Mn1 O5 Te2 (space group Pbcn, orthorhombic) was studied in r2SCAN+U, where its conduction-band effective mass along c equals 0.68 mₑ, its electron effective mass along b equals 1.1 mₑ and its electron effective mass along the a axis equals 2.3 mₑ.
SiO2 (space group Cmcm) was studied in r2SCAN shifted to the HSE06 gap, where its zero-frequency electronic refractive index equals 1.38, its optical dielectric constant equals 1.91, its RI at 589 nm equals 1.39, its birefringence Δn at long wavelengths equals 0.001, its birefringence (λ = 589 nm) equals 0.001 and its V-number equals 87. Experimentally, SiO2 (amorphous) has a refractive index of 1.46 (infrared). Experimentally, SiO2 (quartz, P3121) has a size of the birefringence of 0.00911 (single crystal, at 589 nm). Experimentally, SiO2 (α-quartz, P3121) has an electronic permittivity of 2.4.
Within DFT-r2SCAN, C3 N1 Nb1 Ti3 (space group P4/mmm, tetragonal) is found to have a mean atomic volume of 10 A^3/atom.
Within DFT-HSE06, Cd2 Hg1 S3 (space group Imm2, orthorhombic) (temperature: 300) is found to have a component of the lattice thermal conductivity tensor along c at 300 K (DFT-HSE06, BTE) of 2.80 W/m·K.